Calculated properties

We ran HSE06 on trigonal PbLiKF6 [P-31c] and found that its calculated smallest direct gap is 5.72 eV, its calculated Eg^SOC is 5.73 eV and its calculated smallest same-k valence-to-conduction gap with SOC is 5.73 eV.
When trigonal VInSbF6 [P3] is calculated with HSE06, the clamped-ion dielectric permittivity ε(∞) is 3.07, the optical refractive index is 1.75, the double refraction is 0.083, the normal-incidence reflectance below the band gap is 0.075 and the electronic contribution to the polarizability is 14.2 Å³ per formula unit.
When hexagonal Rb2UF6 (rubidium hexafluorouranate(IV)) [P-62m] is calculated with SevenNet-0 (machine-learned potential), the bulk modulus B is 43 GPa.
We ran r²SCAN+U on MnRh2O4 [Fd-3m] and found that its mean Mn on-site force constant is 143 N/m, its mean Rh on-site force constant is 499 N/m and its mean O on-site force constant is 230 N/m.